Simulation summary

CaMn2PuO6 (No. 146) | r2SCAN+U | m(Pu) 3.90 μB